Calculated properties

According to HSE, Hf2VAu (P4/mmm) has a softest optical mode frequency at q = 0 (negative if unstable) of 93.38 cm-1.
At the r2SCAN shifted to the HSE06 gap level, Ac3PdO6 (P-1) shows an index of refraction at 589 nm along a principal axis tilted 32° from a of 1.92, a real part of the refractive index at 589 nm with the electric field 35° off the b axis of 2.08 and a n(589 nm) at 38° from c of 3.06.
According to r2SCAN+rVV10, Rb₂SrMgBr₆ (P2₁/c) has a volume per atom of 33 Å3/atom.
According to r²SCAN, Ba3SrN4Br2 (P1) (on the lattice of Ba3SrN4I2) has a softest optical mode frequency at q = 0 (negative if unstable) of 51.15 cm-1.
According to r²SCAN, Ni₁₂Pt₂Si₇ (P-6) has an unscreened Drude ħω_p of 4.22 eV, an unscreened plasma energy (minimum over polarisation directions) of 3.88 eV, a lowest volume plasmon energy Ep of 19.38 eV, a solar absorptance of an opaque sample of 45 %, a light transmittance τv of a 10 nm layer of 26 % and a bandwidth of hyperbolic dispersion of 0.00 eV.
At the PET-OMat-S (machine-learned potential) level, Ca₃Ni₂O₅ (Immm) (remark: without LO-TO splitting) shows a maximum zone-center phonon frequency (no LO-TO splitting) of 630 cm-1.
According to BEEF-vdW, In₂Al₂N₃P (Cm) has a calculated bandgap energy of 0.0 eV.
According to r²SCAN, EuAl₃CmO₇ (Cmm2) has a formation enthalpy of -3.4 eV atom⁻¹.
At the r2SCAN+rVV10 level, CeY₂In₃Te₆ (C2/m) shows a Ce 5d electron count per atom (filled states) of 1.8, a Ce 4f electron count per atom (filled states) of 1.2, a Ce 4f-band center vs. VBM (occupied states) of -0.93 eV, an Y 4d electron count per atom (filled states) of 1.8, an In 5s electron count per atom (filled states) of 1.9 and an In 5s-band center vs. VBM (occupied states) of -4.25 eV.
At the r²SCAN level, Rb3TlOs2O8 (P-3m1) shows an Os 5d electron count per atom (filled states) of 5.2, an Os 5d-band center vs. VBM (occupied states) of -5.99 eV, an O 2p electron count per atom (filled states) of 4.9 and an O 2p-band center vs. VBM (occupied states) of -4.57 eV.
According to r2SCAN+D3(BJ), HgP₂ (P6₃/mmc) (at 2 GPa) has a softest optical mode frequency at q = 0 (negative if unstable) of 17.36 cm-1.
At the r²SCAN level, Ta4AuSiC2 (P-6m2) shows a calculated bandgap energy of 0.0 eV.
At the r²SCAN level, LaLuCu2O2Te2 (P4mm) shows an electron band mass of 1.30 m_0.
According to r²SCAN, MgPd₃Ag (C2/c) has an imaginary dielectric function ε2 (interband only) at 3 eV of 9.9 and an imaginary dielectric function ε2 (interband only) at 5 eV of 4.7.
According to r²SCAN, Sr₂RhPt₃ (R-3m) has a total DOS at the Fermi energy calculated with SOC of 0.35 per eV per atom.
At the HSE level, K₃LaP₂S₈ (P2₁/c) shows a calculated bandgap energy of 3.5 eV.
According to GGA-PBEsol, Mn₃In₂Si (Cmmm) has a D(E) averaged from about 0.2 eV below to about 0.2 eV above EF of 0.687 states/eV per atom, an electron spin polarization in an energy window around EF of -42.43 %, a Poisson's ratio νH in the Hill approximation of 0.323, an isotropic aggregate VP of 4.555 km/s, a shear sound speed (polycrystalline) of 2.328 km/s and an elastic-constant Debye temperature TD of 314.5 K.
According to r²SCAN, Y₃Sb₅O₁₂ (I-43m) has a rigidity modulus of 47.2 GPa, a Young's modulus E of 116 GPa, a Poisson's ratio ν of 0.23, a ρ_calc of 5.65 g/cm^3, a modulus of hydrostatic compression of 71.8 GPa and an A^U of 0.11.
According to r²SCAN, Sc₅Ga₂Bi (I4/mcm) has a magnetic moment of 0.3 μB per atom.
At the MS1 level, Ag₃NbO₄ (I-42m) shows a hole effective mass mh* harmonically averaged over directions of 1.789 m_0.
According to r²SCAN, ZrNb₇ (R-3m) has a C11 of 184 GPa, a C12 of 138 GPa, a C13 of 152 GPa, a C33 of 171 GPa, a C44 of 33.5 GPa and a C14 of 18.5 GPa.
According to r²SCAN, Dion–Jacobson CsBiNb₂O₇ has a mean polar LO phonon energy of 61 meV.
According to r²SCAN, Zn₃MoN₄ (Pmn2₁) has a formation enthalpy of -0.4 eV atom⁻¹.
At the r²SCAN level, Hf₆FeGe₂ (P-62m) shows a formation enthalpy of -0.5 eV atom⁻¹.
According to GGA-PBEsol, K₂Li₂RhO₄ (C2/m) has a formation enthalpy of -1.4 eV atom⁻¹.
According to r2SCAN+rVV10, a film of TmMg(100) on tetragonal ZrO₂(001) has a shortest interatomic distance across the interface of 2.23 Å and an interface dipole potential step ΔV of -0.80 eV.
At the r²SCAN level, Ca₂MgAsP (Cmc2₁) shows an energy above the hull (EAH) of 0.0 meV/atom, a cohesive energy per atom of 3.69 eV atom⁻¹ and a ρ_calc of 2.85 g/cm^3.
At the HSE level, chalcopyrite BeSiAs₂ (I-42d) shows a volume per atom of 19 Å3/atom.
According to r²SCAN, YMgPd₂In₄ (Amm2) has an unscreened Drude ħω_p of 4.46 eV, an unscreened plasma energy (minimum over polarisation directions) of 3.83 eV, a lowest volume plasmon energy Ep of 12.17 eV, a −Re(ε)/Im(ε) at a wavelength of 633 nm of 0.20, a solar absorptance of an opaque sample of 37 % and a light transmittance τv of a 10 nm layer of 23 %.
At the r2SCAN+SOC level, Y₄Ir₇Pb₆ (Im-3m) (on the lattice of Y4Ir7Ge6) shows a D(E) averaged from about 0.4 eV below to about 0.4 eV above EF of 0.329 states/eV per atom.
According to r²SCAN, Mg₃Au₂Zn₉ (Immm) has a wavelength at the reflectance minimum of 480 nm and a reflectance at the dip of 70 %.
At the r2SCAN+D3(BJ)-ATM level, SrCaZnBi₂ (Cmc2₁) shows a calculated bandgap energy of 0.3 eV.